We ran r²SCAN on YCu3(OH)6Cl3 (P-3m1) and found that its elastic constant (C11) is 126 GPa, its elastic constant (C12) is 51.2 GPa, its elastic constant (C13) is 35.1 GPa, its elastic constant (C33) is 104 GPa, its elastic constant (C44) is 19.1 GPa and its elastic constant (C14) is 3.2 GPa.

We ran r²SCAN on VMoMn4 (C2, no. 5) and found that its elastic constant (C44) is 80.5 GPa, its elastic constant (C55) is 88.6 GPa, its elastic constant (C66) is 87.8 GPa, its elastic constant (C15) is -13.2 GPa, its elastic constant (C25) is 9.9 GPa and its elastic constant (C35) is 4.9 GPa.

When SrCaZnAs2 (Cmc21, no. 36) is calculated with r2SCAN+rVV10, the elastic constant (C44) is 28.7 GPa, the elastic constant (C55) is 41.2 GPa and the elastic constant (C66) is 49.1 GPa.

We ran r2SCAN+U on Cr2(PO4)(P2O7) (C2/c, no. 15) and found that its elastic constant (C11) is 142 GPa, its elastic constant (C12) is 61.9 GPa, its elastic constant (C13) is 39.8 GPa, its elastic constant (C22) is 192 GPa, its elastic constant (C23) is 77.3 GPa and its elastic constant (C33) is 149 GPa.

We ran r²SCAN on ZrCuGaAl (Pmmm) and found that its elastic constant (C11) is 215 GPa, its elastic constant (C12) is 83.8 GPa, its elastic constant (C13) is 69.9 GPa, its elastic constant (C22) is 203 GPa, its elastic constant (C23) is 84.8 GPa and its elastic constant (C33) is 197 GPa.

When Rb2HgSe2 (Ibam, no. 72) is calculated with r2SCAN+rVV10, the elastic constant (C11) is 34.6 GPa, the elastic constant (C12) is 18.3 GPa, the elastic constant (C13) is 15.6 GPa, the elastic constant (C22) is 40.8 GPa, the elastic constant (C23) is 11.0 GPa and the elastic constant (C33) is 34.3 GPa.

When Nb4Cr2Si5 (Ibam, no. 72) is calculated with r²SCAN, the elastic constant (C44) is 113 GPa, the elastic constant (C55) is 109 GPa and the elastic constant (C66) is 116 GPa.

We ran r²SCAN on KNa3WO5 (C2/m) and found that its elastic constant (C11) is 93.3 GPa, its elastic constant (C12) is 39.7 GPa, its elastic constant (C13) is 30.8 GPa, its elastic constant (C22) is 78.6 GPa, its elastic constant (C23) is 45.5 GPa and its elastic constant (C33) is 88.4 GPa.

When ordered CrSe1.5S0.5 (P3m1, no. 156) is calculated with r2SCAN+rVV10, the elastic constant (C11) is 129 GPa, the elastic constant (C12) is 38.1 GPa, the elastic constant (C13) is 13.4 GPa, the elastic constant (C33) is 35.6 GPa, the elastic constant (C44) is 7.7 GPa and the elastic constant (C14) is 0.5 GPa.

We ran r²SCAN on TlCr3Se5 (C2/m, no. 12) and found that its elastic constant (C44) is 37.3 GPa, its elastic constant (C55) is 24.9 GPa, its elastic constant (C66) is 22.4 GPa, its elastic constant (C15) is -4.6 GPa, its elastic constant (C25) is 1.6 GPa and its elastic constant (C35) is -4.4 GPa.

We ran r²SCAN on SmPd2Ga (Pnma, no. 62) and found that its elastic constant (C11) is 135 GPa, its elastic constant (C12) is 108 GPa, its elastic constant (C13) is 90.2 GPa, its elastic constant (C22) is 189 GPa, its elastic constant (C23) is 83.6 GPa and its elastic constant (C33) is 149 GPa.

When ScFe4B2 (Cmmm, no. 65) is calculated with r²SCAN, the elastic constant (C44) is 95.5 GPa, the elastic constant (C55) is 200 GPa and the elastic constant (C66) is 98.3 GPa.

When CsLaCdTe3 (Cmcm) is calculated with r2SCAN+rVV10, the elastic constant (C44) is 4.9 GPa, the elastic constant (C55) is 16.3 GPa and the elastic constant (C66) is 14.8 GPa.

When C10H18N8O14U (P-1, no. 2) is calculated with r2SCAN+rVV10, the elastic constant (C24) is 1.9 GPa, the elastic constant (C25) is 2.1 GPa, the elastic constant (C26) is 0.7 GPa, the elastic constant (C34) is 1.9 GPa, the elastic constant (C35) is -1.1 GPa and the elastic constant (C36) is -1.4 GPa.

When LaCuW2O8 (P-1, no. 2) is calculated with r²SCAN, the elastic constant (C44) is 44.5 GPa, the elastic constant (C55) is 43.0 GPa, the elastic constant (C66) is 35.9 GPa, the elastic constant (C14) is 8.6 GPa, the elastic constant (C15) is 20.0 GPa and the elastic constant (C16) is -1.3 GPa.

We ran r²SCAN on ordered Cd0.5Zn0.5O (P-4m2, no. 115) and found that its elastic constant (C11) is 176 GPa, its elastic constant (C12) is 80.1 GPa, its elastic constant (C13) is 120 GPa, its elastic constant (C33) is 153 GPa, its elastic constant (C44) is 35.8 GPa and its elastic constant (C66) is 11.6 GPa.